Calculated properties

crystal & symmetry & system & method & result \\
\hline
SnS (stannous sulfide) & Cmcm & electron carriers & HSE06 + spin-orbit coupling & maximum power factor divided by relaxation time at 600 K with a Seebeck coefficient magnitude of at least 100 μV/K 18 ×10¹⁰ W/(m K² s); maximum power factor divided by relaxation time at 900 K with a Seebeck coefficient magnitude of at least 100 μV/K 44 ×10¹⁰ W/(m K² s) \\
potassium zinc arsenide K$_4$ZnAs$_2$ & R-3m & - & r2SCAN+rVV10 & calculated density 2.48 g/cm³; signed distance to the hull of all other phases (positive above) -49 meV atom⁻¹; cohesive energy of the solid 2.22 eV/atom \\
calcium iron cobalt carbide CaFeCoC$_2$ & I-4m2 & B at the C position, 25% B & WC & mean density of states in a window of roughly ±0.4 eV centred on E$_F$ 0.383 states/eV per atom \\
ordered Ga$_{0.25}$Al$_{0.75}$Sb$_{0.75}$As$_{0.25}$ & Pmm2 & +1.5% biaxial strain in the (100) plane, other dimensions held & HSE & lowest optical phonon frequency at Γ (imaginary shown as negative) 66.80 cm⁻¹ \\